Compound  Space group  Method  Result
intermetallic BaSr2CaRh  No. 123  r²SCAN  ε″ (interband, 3 eV) 5.5; ε″ (interband, 5 eV) 1.9
intermetallic YZn2Ga  No. 194  r²SCAN  ε″ (interband, 3 eV) 17; ε″ (interband, 5 eV) 6.3
intermetallic YbPdIn2  No. 63  r²SCAN  ε″ (interband, 3 eV) 11; ε″ (interband, 5 eV) 5.0
intermetallic Pt3In2Sn  No. 63  r²SCAN  ε″ (interband, 3 eV) 11; ε″ (interband, 5 eV) 8.0
intermetallic Ca8ZnGa2  No. 12  r²SCAN  ε″ (interband, 3 eV) 5.4; ε″ (interband, 5 eV) 3.2
Ni6Si2B  P-62m  r²SCAN  ε″ (interband, 3 eV) 12; ε″ (interband, 5 eV) 8.1
Ag3Ga7  C2/m  r²SCAN  ε″ (interband, 3 eV) 8.7; ε″ (interband, 5 eV) 3.1
Sc5Ni4Si6  Immm  r²SCAN  ε″ (interband, 3 eV) 15; ε″ (interband, 5 eV) 8.7
intermetallic Y5MgCu4  No. 123  r²SCAN  ε″ (interband, 0.5 eV) 69; ε″ (interband, 0.75 eV) 47; ε″ (interband, 1 eV) 26; ε″ (interband, 1.25 eV) 18; ε″ (interband, 1.5 eV) 14; ε″ (interband, 2 eV) 9.4
intermetallic Fe2Rh4ZnAl  No. 123  r²SCAN  ε″ (interband, 3 eV) 20; ε″ (interband, 5 eV) 6.1
BaPd3Sb  Imma  r²SCAN  ε″ (interband, 3 eV) 9.1; ε″ (interband, 5 eV) 4.4
intermetallic La8MgZn2  No. 12  r²SCAN  ε″ (interband, 0.5 eV) 97; ε″ (interband, 0.75 eV) 62; ε″ (interband, 1 eV) 53; ε″ (interband, 1.25 eV) 44; ε″ (interband, 1.5 eV) 34; ε″ (interband, 2 eV) 23
PbLaPaO2 (lead lanthanum protactinium oxide)  No. 107  r²SCAN  ε″ (interband, 0.5 eV) 13; ε″ (interband, 0.75 eV) 19; ε″ (interband, 1 eV) 13; ε″ (interband, 1.25 eV) 8.9; ε″ (interband, 1.5 eV) 9.7; ε″ (interband, 2 eV) 10
SrNiRuP2 (strontium nickel ruthenium phosphide)  No. 119  r²SCAN  ε″ (interband, 0.5 eV) 38; ε″ (interband, 0.75 eV) 30; ε″ (interband, 1 eV) 18; ε″ (interband, 1.25 eV) 17; ε″ (interband, 1.5 eV) 13; ε″ (interband, 2 eV) 12
Pd6In2H (palladium indium hydride)  No. 225  r²SCAN  ε″ (interband, 0.5 eV) 19; ε″ (interband, 0.75 eV) 14; ε″ (interband, 1 eV) 27; ε″ (interband, 1.25 eV) 29; ε″ (interband, 1.5 eV) 40; ε″ (interband, 2 eV) 28
intermetallic BaSrSn2Bi  No. 44  r2SCAN+rVV10  ε″ (interband, 3 eV) 12; ε″ (interband, 5 eV) 6.5